Simulation summary

At the r²SCAN+rVV10 level, LaCBr (space group C2/m) shows an in-plane averaged ω_p of 3.82 eV.
At the r²SCAN+D4 level, PtTa2Se6 (space group C2/m) shows an in-plane averaged ω_p of 2.49 eV.